Computed values

Sr2LaIrO6 (P2_1/c, No. 14) by r²SCAN → states at the Fermi level per eV per atom of its element (Sr 4d) 0.031, states at the Fermi level per eV per atom of its element (La 5d) 0.082, states at the Fermi level per eV per atom of its element (La 4f) 0.028, states at the Fermi level per eV per atom of its element (Ir 5d) 1.26, states at the Fermi level per eV per atom of its element (O 2p) 0.13